Computed values

* Ta<sub>6</sub>ReTc in I4/mmm, no. 139: r²SCAN density of states at the Fermi energy including spin-orbit interaction 0.58 per eV per atom